Calculated properties

With r²SCAN, we obtain for S<sub>2</sub>Sc<sub>3</sub>Te<sub>2</sub> (C2/m) an ε<sub>2</sub>^inter(3 eV) of 7.9 and an ε<sub>2</sub>^inter(5 eV) of 6.8.
With r²SCAN, we obtain for Ca2IrAgN (P4/mmm) an ε<sub>2</sub>^inter(0.5 eV) of 21, an ε<sub>2</sub>^inter(0.75 eV) of 12, an ε<sub>2</sub>^inter(1 eV) of 13, an ε<sub>2</sub>^inter(1.25 eV) of 19, an ε<sub>2</sub>^inter(1.5 eV) of 15 and an ε<sub>2</sub>^inter(2 eV) of 11.
With r²SCAN, we obtain for NiPdY<sub>2</sub> (P2<sub>1</sub>/m) an ε<sub>2</sub>^inter(3 eV) of 9.9 and an ε<sub>2</sub>^inter(5 eV) of 6.2.
With r²SCAN, we obtain for C<sub>2</sub>GeNb<sub>4</sub>Sb (P-6m2) an ε<sub>2</sub>^inter(3 eV) of 16 and an ε<sub>2</sub>^inter(5 eV) of 11.
With r²SCAN, we obtain for Y4Pd3Al (Pmm2) an ε<sub>2</sub>^inter(3 eV) of 7.9 and an ε<sub>2</sub>^inter(5 eV) of 5.9.
Calculations on C<sub>2</sub>Mn<sub>3</sub>Zn (P6<sub>3</sub>/mmc) with r²SCAN yield an ε<sub>2</sub>^inter(0.5 eV) of 53, an ε<sub>2</sub>^inter(0.75 eV) of 37, an ε<sub>2</sub>^inter(1 eV) of 31, an ε<sub>2</sub>^inter(1.25 eV) of 30, an ε<sub>2</sub>^inter(1.5 eV) of 30 and an ε<sub>2</sub>^inter(2 eV) of 22.
With r²SCAN, we obtain for MnO<sub>6</sub>TeTl (P312) an ε<sub>2</sub>^inter(3 eV) of 4.4 and an ε<sub>2</sub>^inter(5 eV) of 3.8.
With r²SCAN, we obtain for Ga<sub>3</sub>RhRu<sub>2</sub>Zr<sub>3</sub> (P-62m) an ε<sub>2</sub>^inter(3 eV) of 18 and an ε<sub>2</sub>^inter(5 eV) of 13.
Calculations on CrGa<sub>2</sub>Ru<sub>3</sub> (P4/mmm) with r²SCAN yield an ε<sub>2</sub>^inter(0.5 eV) of 59, an ε<sub>2</sub>^inter(0.75 eV) of 32, an ε<sub>2</sub>^inter(1 eV) of 28, an ε<sub>2</sub>^inter(1.25 eV) of 26, an ε<sub>2</sub>^inter(1.5 eV) of 30 and an ε<sub>2</sub>^inter(2 eV) of 26.
With r²SCAN, we obtain for Sc2HfTiN4 (P2/m) an ε<sub>2</sub>^inter(0.5 eV) of 9.9, an ε<sub>2</sub>^inter(0.75 eV) of 4.8, an ε<sub>2</sub>^inter(1 eV) of 6.4, an ε<sub>2</sub>^inter(1.25 eV) of 4.3, an ε<sub>2</sub>^inter(1.5 eV) of 3.0 and an ε<sub>2</sub>^inter(2 eV) of 1.8.
Calculations on CaCuGe<sub>3</sub>Sr (Fmmm) with r²SCAN yield an ε<sub>2</sub>^inter(0.5 eV) of 18, an ε<sub>2</sub>^inter(0.75 eV) of 20, an ε<sub>2</sub>^inter(1 eV) of 11, an ε<sub>2</sub>^inter(1.25 eV) of 11, an ε<sub>2</sub>^inter(1.5 eV) of 11 and an ε<sub>2</sub>^inter(2 eV) of 19.
Calculations on As<sub>2</sub>CaRh (I4/mmm) with r²SCAN yield an ε<sub>2</sub>^inter(0.5 eV) of 73, an ε<sub>2</sub>^inter(0.75 eV) of 41, an ε<sub>2</sub>^inter(1 eV) of 28, an ε<sub>2</sub>^inter(1.25 eV) of 20, an ε<sub>2</sub>^inter(1.5 eV) of 15 and an ε<sub>2</sub>^inter(2 eV) of 11.
With r²SCAN, we obtain for Ca2IrGa2 (C2/c) an ε<sub>2</sub>^inter(0.5 eV) of 80, an ε<sub>2</sub>^inter(0.75 eV) of 45, an ε<sub>2</sub>^inter(1 eV) of 28, an ε<sub>2</sub>^inter(1.25 eV) of 20, an ε<sub>2</sub>^inter(1.5 eV) of 15 and an ε<sub>2</sub>^inter(2 eV) of 11.
Calculations on Nb<sub>3</sub>RhSe<sub>6</sub> (P6<sub>3</sub>22) with r²SCAN yield an ε<sub>2</sub>^inter(3 eV) of 13 and an ε<sub>2</sub>^inter(5 eV) of 12.
Calculations on Cu<sub>4</sub>Ga<sub>3</sub>La<sub>2</sub>Mg (P-4m2) with r²SCAN yield an ε<sub>2</sub>^inter(0.5 eV) of 110, an ε<sub>2</sub>^inter(0.75 eV) of 56, an ε<sub>2</sub>^inter(1 eV) of 35, an ε<sub>2</sub>^inter(1.25 eV) of 27, an ε<sub>2</sub>^inter(1.5 eV) of 18 and an ε<sub>2</sub>^inter(2 eV) of 12.
Calculations on GaLaRh<sub>2</sub>Si (I4mm) with r²SCAN yield an ε<sub>2</sub>^inter(3 eV) of 9.9 and an ε<sub>2</sub>^inter(5 eV) of 8.4.
Calculations on GeIn<sub>3</sub>Pd<sub>4</sub>Sr<sub>2</sub> (P-4m2) with r²SCAN yield an ε<sub>2</sub>^inter(0.5 eV) of 93, an ε<sub>2</sub>^inter(0.75 eV) of 58, an ε<sub>2</sub>^inter(1 eV) of 43, an ε<sub>2</sub>^inter(1.25 eV) of 27, an ε<sub>2</sub>^inter(1.5 eV) of 19 and an ε<sub>2</sub>^inter(2 eV) of 8.2.
Calculations on V2Rh3Ir3 (Pm) with r²SCAN yield an ε<sub>2</sub>^inter(0.5 eV) of 54, an ε<sub>2</sub>^inter(0.75 eV) of 44, an ε<sub>2</sub>^inter(1 eV) of 38, an ε<sub>2</sub>^inter(1.25 eV) of 48, an ε<sub>2</sub>^inter(1.5 eV) of 55 and an ε<sub>2</sub>^inter(2 eV) of 60.
Calculations on Al<sub>5</sub>Ca<sub>2</sub>Cu<sub>3</sub> (Ibam) with r²SCAN yield an ε<sub>2</sub>^inter(3 eV) of 11 and an ε<sub>2</sub>^inter(5 eV) of 4.9.
With r²SCAN, we obtain for AlGa<sub>4</sub>Zn (C2/c) an ε<sub>2</sub>^inter(3 eV) of 7.9 and an ε<sub>2</sub>^inter(5 eV) of 1.7.
With r²SCAN, we obtain for Co<sub>3</sub>NPt (Pm-3m) an ε<sub>2</sub>^inter(0.5 eV) of 32, an ε<sub>2</sub>^inter(0.75 eV) of 36, an ε<sub>2</sub>^inter(1 eV) of 33, an ε<sub>2</sub>^inter(1.25 eV) of 30, an ε<sub>2</sub>^inter(1.5 eV) of 28 and an ε<sub>2</sub>^inter(2 eV) of 26.
Calculations on Sc2MgGa3 (Fmmm) with r²SCAN yield an ε<sub>2</sub>^inter(3 eV) of 18 and an ε<sub>2</sub>^inter(5 eV) of 8.9.
Calculations on CoCuNi<sub>3</sub> (R3m) with r²SCAN yield an ε<sub>2</sub>^inter(0.5 eV) of 75, an ε<sub>2</sub>^inter(0.75 eV) of 45, an ε<sub>2</sub>^inter(1 eV) of 31, an ε<sub>2</sub>^inter(1.25 eV) of 28, an ε<sub>2</sub>^inter(1.5 eV) of 25 and an ε<sub>2</sub>^inter(2 eV) of 19.
With r²SCAN, we obtain for Ca3Pt7Si2 (R-3m) an ε<sub>2</sub>^inter(3 eV) of 9.2 and an ε<sub>2</sub>^inter(5 eV) of 5.5.
Calculations on AgMg<sub>6</sub>Rh<sub>2</sub> (P4<sub>2</sub>/mnm) with r²SCAN yield an ε<sub>2</sub>^inter(3 eV) of 11 and an ε<sub>2</sub>^inter(5 eV) of 3.8.
With r²SCAN, we obtain for IrNiPt<sub>2</sub> (Cmmm) an ε<sub>2</sub>^inter(3 eV) of 13 and an ε<sub>2</sub>^inter(5 eV) of 5.8.
Calculations on AsCHfTa (P-3m1) with r²SCAN yield an ε<sub>2</sub>^inter(0.5 eV) of 55, an ε<sub>2</sub>^inter(0.75 eV) of 54, an ε<sub>2</sub>^inter(1 eV) of 39, an ε<sub>2</sub>^inter(1.25 eV) of 33, an ε<sub>2</sub>^inter(1.5 eV) of 25 and an ε<sub>2</sub>^inter(2 eV) of 18.
Calculations on Al<sub>2</sub>Fe<sub>3</sub>Ni<sub>3</sub> (Pmmm) with r²SCAN yield an ε<sub>2</sub>^inter(0.5 eV) of 56, an ε<sub>2</sub>^inter(0.75 eV) of 43, an ε<sub>2</sub>^inter(1 eV) of 34, an ε<sub>2</sub>^inter(1.25 eV) of 23, an ε<sub>2</sub>^inter(1.5 eV) of 19 and an ε<sub>2</sub>^inter(2 eV) of 15.
With r²SCAN, we obtain for Ga<sub>6</sub>InZn<sub>2</sub> (P4/mmm) an ε<sub>2</sub>^inter(0.5 eV) of 188, an ε<sub>2</sub>^inter(0.75 eV) of 116, an ε<sub>2</sub>^inter(1 eV) of 77, an ε<sub>2</sub>^inter(1.25 eV) of 58, an ε<sub>2</sub>^inter(1.5 eV) of 43 and an ε<sub>2</sub>^inter(2 eV) of 21.
With r²SCAN, we obtain for Au<sub>6</sub>Mg<sub>5</sub>Zn (Immm) an ε<sub>2</sub>^inter(0.5 eV) of 63, an ε<sub>2</sub>^inter(0.75 eV) of 25, an ε<sub>2</sub>^inter(1 eV) of 20, an ε<sub>2</sub>^inter(1.25 eV) of 22, an ε<sub>2</sub>^inter(1.5 eV) of 31 and an ε<sub>2</sub>^inter(2 eV) of 15.
Calculations on B<sub>2</sub>Mg<sub>2</sub>Pt<sub>5</sub>Zn (P4/mbm) with r²SCAN yield an ε<sub>2</sub>^inter(0.5 eV) of 64, an ε<sub>2</sub>^inter(0.75 eV) of 50, an ε<sub>2</sub>^inter(1 eV) of 33, an ε<sub>2</sub>^inter(1.25 eV) of 24, an ε<sub>2</sub>^inter(1.5 eV) of 20 and an ε<sub>2</sub>^inter(2 eV) of 18.
With r²SCAN, we obtain for Ba<sub>2</sub>Pd<sub>3</sub>RhSn<sub>4</sub> (P-4m2) an ε<sub>2</sub>^inter(0.5 eV) of 54, an ε<sub>2</sub>^inter(0.75 eV) of 50, an ε<sub>2</sub>^inter(1 eV) of 37, an ε<sub>2</sub>^inter(1.25 eV) of 27, an ε<sub>2</sub>^inter(1.5 eV) of 18 and an ε<sub>2</sub>^inter(2 eV) of 11.